Computed values

CdBe2Se3 (space group Cc, No. 9) / PBEsol / unit-cell volume (Z = 4) 481.4 Å³
CuAl5S8 (space group P-42m, No. 111) / r2SCAN / unit-cell volume 286.2 Å³ / number of formula units Z 1
Ga4AsSb3 (space group I-42m) / PBEsol / unit-cell volume (16 atoms) 432.3 Å³ / volume per atom 27.02 Å³
A15 Zr3Sn (space group Pm-3n) / r2SCAN / unit-cell volume 179.1 Å³ / number of atoms in the cell 8 / volume per atom 22.39 Å³
RaPtCl6 (space group R-3m, No. 166) / PET-MAD-S 1.6 (machine-learned potential) / unit-cell volume (hexagonal axes, Z = 3) 656.3 Å³
Y4C2F (space group Imma, No. 74) / r2SCAN / unit-cell volume 531.4 Å³ / number of atoms in the cell 28
ZnGe4O9 (space group C2) / r2SCAN / unit-cell volume 321.5 Å³ / number of atoms in the cell 28
WTaGeSi3 (space group P4mm, No. 99) / PBEsol / unit-cell volume (6 atoms) 85.36 Å³
Ba2AlBiO6 (space group Fm-3m, No. 225) / OFR2 / unit-cell volume (Z = 4) 534.0 Å³
V4CrNi (space group P4/mmm, No. 123) / PBEsol / unit-cell volume 73.18 Å³ / number of formula units Z 1
La2NOCl (space group P3m1, No. 156) / r2SCAN / unit-cell volume 105.2 Å³ / number of formula units Z 1
Tl2PaTe3 (space group C2/m, No. 12) / r²SCAN+rVV10 / unit-cell volume 868.6 Å³ / number of atoms in the cell 24